Calculated properties

## Ca5Zn2Al in I4/mcm
DFT-r2SCAN results
total spin moment per formula unit: 0.02 μB

## HfZr3N4 in P-3m1
DFT-r2SCAN results
total spin moment per formula unit: 0.00 μB

## pyrochlore Lu2Sn2O7
r2SCANh results
total spin moment per formula unit: 0.00 μB

## CsFeI3 in P63/mmc
r2SCAN+rVV10 results
total spin moment per formula unit: 0.00 μB

## Ag7Ga6Te13 in C2221
DFT-r2SCAN results
total spin moment per formula unit: 0.00 μB

## Cr2NiB2 in P4/mbm
DFT-r2SCAN results
total spin moment per formula unit: 0.00 μB

## CeCoIn5 in P4/mmm
rev-vdW-DF2 results
total spin moment per formula unit: 0.94 μB

## EuB6 in Pm-3m
LAK results
total spin moment per formula unit: 6.90 μB